Computed values

CaZrGe2O7 in C2 | rigid-ion Morse (force field) | unit-cell volume (Z = 2) 301.6 Å³
SC16 GaAs in Pa-3 | GFN1-xTB (tight binding) | unit-cell volume 353.3 Å³ | number of atoms in the cell 16 | volume per atom 22.08 Å³
K4WO5 in I4 | PBEsol+D3(BJ)-ATM | unit-cell volume 330.2 Å³ | number of formula units Z 2 | volume per atom 16.51 Å³
KBa7MgAl12SbO24 in R3m | DFT-r2SCAN | unit-cell volume (hexagonal axes) 2699 Å³ | number of formula units Z 3